Formula & Space group & Case & Method & Result \\
\hline
Cd3 Nb1 & Pm-3m, #221 & - & DFT-r2SCAN & minimum optical phonon frequency ω_min at the Γ point (imaginary modes negative) 106.7 cm⁻¹; mean linear expansion coefficient α at 300 K 12.24 10⁻⁶/K; average Grüneisen parameter at 300 K 1.877; constant-pressure heat capacity at 300 K 99.84 J/(mol K); entropy at 298.15 K 158.68 J/(mol K) \\
As4 In6 P1 Sb1 & Pmm2, #25 & - & DFT-r2SCAN & minimum optical phonon frequency ω_min at the Γ point (imaginary modes negative) 36.54 cm⁻¹; mean linear expansion coefficient α at 300 K 4.615 10⁻⁶/K; average Grüneisen parameter at 300 K 0.574; constant-pressure heat capacity at 300 K 284.5 J/(mol K); entropy at 298.15 K 468.4 J/(mol K) \\
Ga3AlBSb5 & Imm2 & - & DFT-r2SCAN & minimum optical phonon frequency ω_min at the Γ point (imaginary modes negative) 42.73 cm⁻¹; mean linear expansion coefficient α at 300 K 5.508 10⁻⁶/K; average Grüneisen parameter at 300 K 0.697; constant-pressure heat capacity at 300 K 229.9 J/(mol K); entropy at 298.15 K 344.2 J/(mol K) \\
Al1 Mo1 Ta1 Ti1 & F-43m, #216 & - & DFT-PBEsol & minimum optical phonon frequency ω_min at the Γ point (imaginary modes negative) 159.6 cm⁻¹; mean linear expansion coefficient α at 300 K 6.993 10⁻⁶/K; average Grüneisen parameter at 300 K 1.599; constant-pressure heat capacity at 300 K 93.64 J/(mol K); entropy at 298.15 K 118.36 J/(mol K) \\
Ta2 Ti1 W1 & F-43m, #216 & - & PET-OMAD-S (machine-learned potential) & minimum optical phonon frequency ω_min at the Γ point (imaginary modes negative) 88.72 cm⁻¹; mean linear expansion coefficient α at 300 K 8.111 10⁻⁶/K; average Grüneisen parameter at 300 K 1.809; constant-pressure heat capacity at 300 K 97.16 J/(mol K); entropy at 298.15 K 157.12 J/(mol K) \\
Al1 Na1 Si1 & P4/nmm, #129 & - & DFT-PBEsol & minimum optical phonon frequency ω_min at the Γ point (imaginary modes negative) 107.9 cm⁻¹; mean linear expansion coefficient α at 300 K 19.43 10⁻⁶/K; CTE perpendicular to c at 300 K 17.04 10⁻⁶/K; CTE ∥ c at 300 K 24.23 10⁻⁶/K; average Grüneisen parameter at 300 K 1.319; constant-pressure heat capacity at 300 K 69.87 J/(mol K) \\
MoPd & Pmma & - & DFT-PBEsol & minimum optical phonon frequency ω_min at the Γ point (imaginary modes negative) 98.62 cm⁻¹; mean linear expansion coefficient α at 300 K 7.691 10⁻⁶/K; average Grüneisen parameter at 300 K 2.197; constant-pressure heat capacity at 300 K 48.82 J/(mol K); entropy at 298.15 K 63.54 J/(mol K) \\
delafossite AgAlO2 & R-3m, #166 & at 6 GPa & DFT-r2SCAN & minimum optical phonon frequency ω_min at the Γ point (imaginary modes negative) 92.43 cm⁻¹; CTE perpendicular to c at 300 K 7.106 10⁻⁶/K; constant-pressure heat capacity at 300 K 71.48 J/(mol K); entropy at 298.15 K 66.72 J/(mol K) \\
C1 Lu3 Mg1 & Pm-3m, #221 & - & DFT-PBEsol & minimum optical phonon frequency ω_min at the Γ point (imaginary modes negative) 81.60 cm⁻¹; mean linear expansion coefficient α at 300 K 8.120 10⁻⁶/K; average Grüneisen parameter at 300 K 1.035; constant-pressure heat capacity at 300 K 119.65 J/(mol K); entropy at 298.15 K 184.05 J/(mol K) \\
Cu1 Hf2 Sb3 & P-4m2, #115 & - & DFT-PBEsol & minimum optical phonon frequency ω_min at the Γ point (imaginary modes negative) 63.21 cm⁻¹; mean linear expansion coefficient α at 300 K 11.19 10⁻⁶/K; average Grüneisen parameter at 300 K 1.858; constant-pressure heat capacity at 300 K 150.18 J/(mol K); entropy at 298.15 K 243.90 J/(mol K) \\
Ag3 Se2 Ta1 Te2 & Cmm2, #35 & - & DFT-r2SCAN & minimum optical phonon frequency ω_min at the Γ point (imaginary modes negative) 35.09 cm⁻¹; mean linear expansion coefficient α at 300 K 14.90 10⁻⁶/K; average Grüneisen parameter at 300 K 0.755; constant-pressure heat capacity at 300 K 194.72 J/(mol K); entropy at 298.15 K 353.52 J/(mol K) \\
Au1 Ga1 Hf1 & F-43m, #216 & - & DFT-PBEsol & minimum optical phonon frequency ω_min at the Γ point (imaginary modes negative) 157.0 cm⁻¹; mean linear expansion coefficient α at 300 K 7.836 10⁻⁶/K; average Grüneisen parameter at 300 K 1.611; constant-pressure heat capacity at 300 K 72.69 J/(mol K); entropy at 298.15 K 112.23 J/(mol K); birefringence n∥ − n⊥ relative to the optic axis 0.000 \\
B2 C2 Ca1 & I4/mcm, #140 & - & DFT-PBEsol & minimum optical phonon frequency ω_min at the Γ point (imaginary modes negative) 206.3 cm⁻¹; mean linear expansion coefficient α at 300 K 6.957 10⁻⁶/K; average Grüneisen parameter at 300 K 1.018; constant-pressure heat capacity at 300 K 69.35 J/(mol K); entropy at 298.15 K 54.95 J/(mol K) \\
Hf1 Ru2 Si1 & Fm-3m, #225 & - & DFT-r2SCAN & minimum optical phonon frequency ω_min at the Γ point (imaginary modes negative) 197.8 cm⁻¹; mean linear expansion coefficient α at 300 K 6.700 10⁻⁶/K; average Grüneisen parameter at 300 K 1.916; constant-pressure heat capacity at 300 K 92.52 J/(mol K); entropy at 298.15 K 110.36 J/(mol K) \\
Rh1 Si1 Ti1 & Pnma, #62 & - & DFT-PBEsol & minimum optical phonon frequency ω_min at the Γ point (imaginary modes negative) 114.8 cm⁻¹; mean linear expansion coefficient α at 300 K 7.400 10⁻⁶/K; average Grüneisen parameter at 300 K 1.699; constant-pressure heat capacity at 300 K 68.40 J/(mol K); entropy at 298.15 K 76.92 J/(mol K) \\
Ca6 Mg2 O1 & Fm-3m, #225 & - & DFT-r2SCAN & minimum optical phonon frequency ω_min at the Γ point (imaginary modes negative) 44.88 cm⁻¹; mean linear expansion coefficient α at 300 K 19.23 10⁻⁶/K; average Grüneisen parameter at 300 K 1.276; constant-pressure heat capacity at 300 K 223.11 J/(mol K); entropy at 298.15 K 315.45 J/(mol K) \\